Calculations on BaSrLa4Zn2O10 [I422] with PBEsol yield a volume of the conventional unit cell of 529.6 Å³ and a number of formula units Z of 2.

Calculations on sigma-phase Ta2Al with PBE0 yield a volume of the conventional unit cell of 510.3 Å³, a number of atoms in the cell of 30 and a volume per atom of 17.01 Å³.

Calculations on Co4Pt3Mn2 [C2/m] with PBEsol yield a volume of the conventional unit cell (Z = 2) of 226.0 Å³.

Calculations on Mn3RuH [P4/mmm] with r2SCAN yield a volume of the conventional unit cell (Z = 1) of 57.70 Å³.

Calculations on La3ScS6 [P3m1] with vdW-DF3-opt2 yield a volume of the conventional unit cell of 245.0 Å³, a number of atoms in the cell of 10 and a volume per atom of 24.50 Å³.

Calculations on Na2HfWO6 [R-3] with HSE06 yield a volume of the conventional unit cell (hexagonal axes, 30 atoms) of 359.8 Å³.

With GFN1-xTB (tight binding), we obtain for InGa4P5 [R3m] a volume of the conventional unit cell (hexagonal axes) of 689.7 Å³, a number of formula units Z of 3 and a volume per atom of 22.99 Å³.

Calculations on BaTiO3 [Amm2] with SevenNet-l3i5 (machine-learned potential) yield a volume of the conventional unit cell (10 atoms) of 135.7 Å³.